Calculated properties

When rhodium monophosphide (#62) is calculated with PBEsol, the N(E) within ~0.2 eV of E_F is 0.447 states/eV per atom.
We ran r2SCAN on Ga3Ni2Co (#123) (at 8 GPa) and found that its N(E) within ~0.2 eV of E_F is 0.459 states/eV per atom.
We ran LDA on KRbSe6 (#12) and found that its N(E) within ~0.2 eV of E_F is 0.909 states/eV per atom.
We ran GAM on CuCaF6 (#148) (remark: doubtful: the average over energy may be far from the value at the Fermi level itself, and can even change the other way) and found that its N(E) within ~0.2 eV of E_F is 0.655 states/eV per atom.
We ran HSE06 on the (100) surface plane of Cu8Au2Si (#12) (12.7 Å film) and found that its N(E) within ~0.2 eV of E_F is 0.242 states/eV per atom.
We ran rVV10 on VHfSe3Te (#156) (on the lattice of HfTaSe3Te) and found that its N(E) within ~0.2 eV of E_F is 0.462 states/eV per atom, its DOS spin polarization near E_F is 76.12 %, its VRH shear modulus G is 16.13 GPa, its E_Hill is 40.82 GPa, its c11 is 83.84 GPa and its c12 is 32.44 GPa.
We ran BEEF-vdW on the (110) surface plane of SnPdAuAg (#216) (18.4 Å film) and found that its N(E) within ~0.2 eV of E_F is 0.365 states/eV per atom.
We ran r2SCAN+D3(BJ) on molybdenum diarsenide (#12) (+4.5% uniaxial strain along [001]) and found that its N(E) within ~0.2 eV of E_F is 0.240 states/eV per atom, its strain-induced change in total energy is 23.72 meV per atom and its uniaxial stress σ (positive in tension) is 10.28 GPa.
When the (110) surface of Y2PdGe (Amm2) (11.5 Å film) is calculated with HSE06, the N(E) within ~0.2 eV of E_F is 0.389 states/eV per atom.
When the (110) surface plane of Al2CuRu (#225) (4.2 Å film) is calculated with vdW-DF-C09, the N(E) within ~0.2 eV of E_F is 0.534 states/eV per atom.
When manganese tetraboride (#71) (+1.5% biaxial strain in the (001) plane, other dimensions held) is calculated with PBEsol, the N(E) within ~0.2 eV of E_F is 0.155 states/eV per atom, the DOS spin polarization near E_F is -16.14 %, the largest single-site spin moment (m_max) is 0.569 Bohr magnetons, the strain-induced change in total energy is 5.824 meV per atom and the mean in-plane stress σ_∥ (positive = tensile) is 9.640 GPa.
When Pd2YP2 (#123) is calculated with r2SCAN, the N(E) within ~0.2 eV of E_F is 0.399 states/eV per atom, the orientationally averaged unscreened plasma frequency is 5.605 eV, the in-plane Drude plasma frequency is 4.660 eV, the Drude plasma frequency for light polarized along c is 7.128 eV, the (ρλ)_avg over directions is 11.34 10⁻¹⁶ Ω m² and the product of resistivity and electron mean free path in the ab plane is 15.97 10⁻¹⁶ Ω m².